DFT results

r²SCAN predicts that Sc4TiTa3N8 (space group R-3m, rhombohedral) has a ⟨V_Bader⟩(Sc) of 8.6 Å^3, a ⟨V_Bader⟩(Ti) of 8.2 Å^3, a ⟨V_Bader⟩(Ta) of 10.9 Å^3 and a ⟨V_Bader⟩(N) of 12.0 Å^3.

r²SCAN gives Y5As4Se (space group Immm, orthorhombic) a ⟨V_Bader⟩(Y) of 15.7 Å^3, a ⟨V_Bader⟩(As) of 33.7 Å^3 and a ⟨V_Bader⟩(Se) of 32.4 Å^3.

r2SCAN+rVV10 predicts that Ba2Sr2Pt (space group C2/m, monoclinic) has a ⟨V_Bader⟩(Ba) of 47.3 Å^3, a ⟨V_Bader⟩(Sr) of 50.8 Å^3 and a ⟨V_Bader⟩(Pt) of 50.2 Å^3.

r²SCAN predicts that Al2GeO5 (space group Cmcm, orthorhombic) has a ⟨V_Bader⟩(Al) of 3.3 Å^3, a ⟨V_Bader⟩(Ge) of 6.3 Å^3 and a ⟨V_Bader⟩(O) of 13.2 Å^3.